DFT results

compound, symmetry, case, method, work function [eV]
Hf₅Si₃N, #193, "(101̄0) face, Si termination above Hf", r2SCAN meta-GGA, 4.37
Zn₂NiO₄, #74, "(011) face, Zn termination above 3 O", r2SCAN meta-GGA, 6.84
Zr₂Co₃Si₄, #64, "(110) face, slab thickness = 4.8 Å", r2SCAN+rVV10, 4.55
SrNiRuO₆, #5, "(021) face, 2 O termination above Ru", r2SCAN+U, 5.57